DFT results

Within DFT-r2SCAN, the potassium sodium zinc germanide K3NaZn2Ge2 (space group Pm) is found to have an electron m* (∥ b) of 0.34 m_e, an effective electron mass at 13° to the [10−1] direction of 0.89 m_e and an effective electron mass at 15° to the [101] direction of 1.1 m_e.
Within DFT-r2SCAN, BBaCuLaO5 (space group P4bm) is found to have a phonon contribution to the Helmholtz free energy (T = 50 K) of 69 meV/atom, a phonon contribution to the Helmholtz free energy (T = 100 K) of 67 meV/atom, a phonon contribution to the Helmholtz free energy (T = 200 K) of 55 meV/atom, a phonon contribution to the Helmholtz free energy (T = 298 K) of 36 meV/atom, a phonon contribution to the Helmholtz free energy (T = 600 K) of -59 meV/atom and a phonon contribution to the Helmholtz free energy (T = 1000 K) of -239 meV/atom.
MoPd3Pt4 (space group I4/mmm) was studied in DFT-r2SCAN, where its logarithmic derivative of the magnetic moment with respect to volume equals 1.89 and its incompressibility K equals 238 GPa.
YCo2Zn intermetallic (space group R3m) was studied in DFT-r2SCAN, where its magnetic moment equals 0.7 μB/atom.
Y4RuPt3 (space group P4/mmm) was studied in DFT-r2SCAN, where its bare Drude plasma energy equals 5.54 eV, its lowest principal unscreened plasma frequency equals 5.18 eV, its lowest bulk plasmon energy equals 11.41 eV, its LSPR quality factor −ε′/ε″ (λ = 633 nm) equals 0.47, its solar energy absorption of an opaque layer equals 38 % and its visible transmittance T_vis at a film thickness of 10 nm equals 38 %.
the silver zinc aluminum oxide AgZn2AlO4 (space group I-42m) was studied in DFT-r2SCAN, where its directional harmonic mean hole mass ⟨1/m_h*⟩⁻¹ equals 2.218 m_e.
Within HSE06 + SOC, free carriers (electrons) in barylite-1O (BaBe2O7Si2) is found to have a Seebeck coefficient (1e+18 cm⁻³ doping, 900 K) of -532 uV/K, a Seebeck coefficient (1e+19 cm⁻³ doping, 900 K) of -336 uV/K and a Seebeck coefficient (1e+20 cm⁻³ doping, 900 K) of -154 uV/K.
Within DFT-PBEsol, W2Co3Pt4 intermetallic (space group C2/m) is found to have an atomic volume of 14 Å³/atom.